{"compound": "BaVN2", "space_group": "No. 64", "system": "absolute temperature 300 K", "method": "r2SCAN meta-GGA", "cubic force at classical thermal amplitudes (% of harmonic)": 15, "Γ_4ph as a percentage of Γ_total for heat-carrying phonons": 8, "off-diagonal contribution to lattice thermal conductivity in percent": 7}
{"compound": "Li2SrGeS4", "space_group": "No. 121", "system": "absolute temperature 300 K", "method": "r2SCAN meta-GGA", "cubic force at classical thermal amplitudes (% of harmonic)": 17, "Γ_4ph as a percentage of Γ_total for heat-carrying phonons": 7, "off-diagonal contribution to lattice thermal conductivity in percent": 5}
{"compound": "MgGa2Te4", "space_group": "I-4", "system": "at 600 K", "method": "r²SCAN+rVV10", "cubic force at classical thermal amplitudes (% of harmonic)": 27, "Γ_4ph as a percentage of Γ_total for heat-carrying phonons": 15, "off-diagonal contribution to lattice thermal conductivity in percent": 4}
{"compound": "ScGeNbO6", "space_group": "No. 102", "system": "absolute temperature 600 K", "method": "r2SCAN meta-GGA", "cubic force at classical thermal amplitudes (% of harmonic)": 19, "Γ_4ph as a percentage of Γ_total for heat-carrying phonons": 9, "off-diagonal contribution to lattice thermal conductivity in percent": 24}
{"compound": "Rb2P2S6", "space_group": "Immm", "system": "at 300 K", "method": "r²SCAN+rVV10", "cubic force at classical thermal amplitudes (% of harmonic)": 18, "Γ_4ph as a percentage of Γ_total for heat-carrying phonons": 25, "off-diagonal contribution to lattice thermal conductivity in percent": 13}